crystal	symmetry	case	method	result
trigonal Mg2Al2Se4S	P-3m1	300 K	r2SCAN+rVV10	median vg (heat carriers, highest-κ direction) 2.0 km/s; median phonon lifetime (heat-carrying modes, κ_max direction) 9.0 ps
Sr2InGaS5	Cmc21	at 300 K	r2SCAN meta-GGA	median group velocity vg of the heat carriers in the most thermally resistive direction 2.0 km/s; median relaxation time of heat-carrying phonons along the lowest-κ direction 16 ps
orthorhombic TbAsSe	Pnma	300 K	r2SCAN meta-GGA	median group velocity vg of the heat carriers in the most thermally resistive direction 1.6 km/s; median relaxation time of heat-carrying phonons along the lowest-κ direction 12 ps
orthorhombic BaBiO2I	Cmcm	300 K	r2SCAN meta-GGA	median group velocity vg of the heat carriers in the most thermally resistive direction 1.1 km/s; median relaxation time of heat-carrying phonons along the lowest-κ direction 26 ps
δ-TaON	-	300 K	r2SCAN meta-GGA	median vg (heat carriers, highest-κ direction) 2.6 km/s; median phonon lifetime (heat-carrying modes, κ_max direction) 9.4 ps
monoclinic LaAs2P3	P2_1/m	600 K	r2SCAN meta-GGA	median group velocity vg of the heat carriers in the most thermally resistive direction 1.1 km/s; median relaxation time of heat-carrying phonons along the lowest-κ direction 3.8 ps
AgZnAlF6	P-31c	at 300 K	r2SCAN meta-GGA	median vg (heat carriers, highest-κ direction) 1.5 km/s; median phonon lifetime (heat-carrying modes, κ_max direction) 3.5 ps
InCrSe3	Pnma	at 600 K	r2SCAN+rVV10	median vg (heat carriers, highest-κ direction) 1.5 km/s; median phonon lifetime (heat-carrying modes, κ_max direction) 12 ps
orthorhombic GaCrSe3	Cmc2_1	600 K	r2SCAN+rVV10	median group velocity vg of the heat carriers in the most thermally resistive direction 1.3 km/s; median relaxation time of heat-carrying phonons along the lowest-κ direction 55 ps
BaMg2Hf2O7	I4/mmm	at 300 K	r2SCAN meta-GGA	median vg (heat carriers, highest-κ direction) 2.3 km/s; median phonon lifetime (heat-carrying modes, κ_max direction) 2.6 ps
tetragonal Pr2Mn2O3Se2	I4/mmm	300 K	r2SCAN meta-GGA	median group velocity vg of the heat carriers in the most thermally resistive direction 1.3 km/s; median relaxation time of heat-carrying phonons along the lowest-κ direction 4.6 ps
BaGe(AsO4)2	C2/m	at 300 K	r2SCAN meta-GGA	median vg (heat carriers, highest-κ direction) 2.3 km/s; median phonon lifetime (heat-carrying modes, κ_max direction) 1.3 ps
monoclinic MoO(PO4)	Cc	600 K	r2SCAN+U	median vg (heat carriers, highest-κ direction) 2.9 km/s; median phonon lifetime (heat-carrying modes, κ_max direction) 3.9 ps
monoclinic Sr2Ag(BO3)2	C2/m	600 K	r2SCAN meta-GGA	median group velocity vg of the heat carriers in the most thermally resistive direction 1.4 km/s; median relaxation time of heat-carrying phonons along the lowest-κ direction 1.5 ps
RbGdO2	R-3m	at 300 K	r2SCAN meta-GGA	median group velocity vg of the heat carriers in the most thermally resistive direction 1.6 km/s; median relaxation time of heat-carrying phonons along the lowest-κ direction 12 ps
CuV(PO4)2	P21/m	at 300 K	r2SCAN meta-GGA	median group velocity vg of the heat carriers in the most thermally resistive direction 1.7 km/s; median relaxation time of heat-carrying phonons along the lowest-κ direction 12 ps
gamma-PdCl2	P2_1/c	300 K	r2SCAN+rVV10	median vg (heat carriers, highest-κ direction) 2.3 km/s; median phonon lifetime (heat-carrying modes, κ_max direction) 7.1 ps
orthorhombic PrYbS3	Cmcm	300 K	r2SCAN meta-GGA	median group velocity vg of the heat carriers in the most thermally resistive direction 1.4 km/s; median relaxation time of heat-carrying phonons along the lowest-κ direction 9.1 ps
orthorhombic CaNb2O4	Pbcm	600 K	r2SCAN meta-GGA	median group velocity vg of the heat carriers in the most thermally resistive direction 3.1 km/s; median relaxation time of heat-carrying phonons along the lowest-κ direction 8.7 ps
La2TiO5	Pnma	at 300 K	r2SCAN meta-GGA	median vg (heat carriers, highest-κ direction) 2.3 km/s; median phonon lifetime (heat-carrying modes, κ_max direction) 4.2 ps
ScUS3	Cmcm	at 300 K	r2SCAN meta-GGA	median group velocity vg of the heat carriers in the most thermally resistive direction 2.1 km/s; median relaxation time of heat-carrying phonons along the lowest-κ direction 43 ps
Er3BeCrS7	P63	at 600 K	r2SCAN meta-GGA	median vg (heat carriers, highest-κ direction) 2.0 km/s; median phonon lifetime (heat-carrying modes, κ_max direction) 4.7 ps
Nb4AlC3 MAX phase	-	300 K	r2SCAN meta-GGA	median vg (heat carriers, highest-κ direction) 2.0 km/s; median phonon lifetime (heat-carrying modes, κ_max direction) 37 ps
orthorhombic KCuPO4	Cmce	300 K	r2SCAN meta-GGA	median group velocity vg of the heat carriers in the most thermally resistive direction 1.9 km/s; median relaxation time of heat-carrying phonons along the lowest-κ direction 13 ps